DFT results

| Crystal | Functional | Band offset VBM(Ca3GeO) − VBM(Ge) [eV] | Band offset CBM(Ca3GeO) − CBM(Ge) [eV] |
|---|---|---|---|
| Ca3GeO(110) (Imma) on Ge(111) (Fd-3m), coincidence cell 3 | r²SCAN+rVV10 with HSE06 band edges | -0.0176 | -0.0789 |